Simulation summary

At the LAK level, Br2CsO6Rb (space group R3m) (remark: doubtful: it includes the strain energy of another functional's geometry) shows a formation energy of -0.8 eV per atom.
According to DFT (r2SCAN), Er2MgNi2 (space group P4/mbm) has a formation energy of -0.4 eV per atom.
At the DFT (r2SCAN) level, MgMnN2 (space group I41/amd) shows a formation energy of -0.7 eV per atom.
According to r²SCAN+rVV10, Cl6CuNa2Sb (space group R3) has a formation energy of -1.4 eV per atom.